compound & space group & case & functional & result & expt. \\
\hline
ZnSnSb2 & I-42d, no. 122 & - & BLYP & unit cell dimension a 6.532 Å; cell parameter along the c axis 13.121 Å & a = 6.273, c = 12.546 Å (chalcopyrite, 298 K) \\
Mn2O3Br & Pnma, no. 62 & - & r2SCAN+U & C44 76.6 GPa; C55 43.3 GPa; C66 32.2 GPa & - \\
CdBi2S4 & R-3m, no. 166 & - & rSCAN & electron band mass 0.25 m_e & - \\
TlCu2SbSe4 & P3121, no. 152 & - & r2SCAN+rVV10 & ΔH_f -0.2 eV atom⁻¹ & - \\
fluorite CaF2 & - & Ca self-interstitial (Ca(i)), in the growth that favours it most & r2SCAN with HSE06 band edges & formation energy at the VBM for charge state +2 -11.23 eV; formation energy at the VBM for charge state +1 -3.15 eV; formation energy at the VBM for charge state 0 5.76 eV & - \\
TlBa3US6 & R-3c & at 600 K & r2SCAN+rVV10 & κ_L,a 0.60 W/m-K; phonon thermal conductivity along b 0.60 W/m-K; LTC along the c-axis 0.65 W/m-K & - \\
LiBaSb & P63/mmc & - & DFT-r2SCAN & magnetic moment 0.0 μB per atom & - \\
La2Cu6P3 & P-62m, no. 189 & - & DFT-r2SCAN & imaginary part of the interband dielectric function at 3 eV 14; imaginary part of the interband dielectric function at 5 eV 8.2 & - \\
V2CO & Cmcm, no. 63 & - & DFT-PBEsol & unit cell dimension a 2.909 Å; unit cell dimension b 5.046 Å; cell parameter along the c axis 9.773 Å; ρ 6.013 g/cc; mean nearest-neighbor separation 2.031 Å; average bond length from V to its 6 closest atoms 2.083 Å & - \\
Ti3Zn2Cd & Cmmm, no. 65 & - & PBEsol+DMFT & theoretical E_g 0.0 eV & - \\
Ba3As2S8 & P-3m1, no. 164 & - & r2SCAN+rVV10 & in-plane (ab) hole effective mass 0.53 m_e & - \\
CoPtGe2 & P21/m, no. 11 & - & DFT-r2SCAN & ΔH_f -0.3 eV atom⁻¹ & - \\